r2SCAN gives RuRh₂Pt [I-4m2] (ε = +1.5% along [001], all other strain components zero) (remark: without LO-TO splitting) a highest Γ-point phonon frequency of 203 cm⁻¹.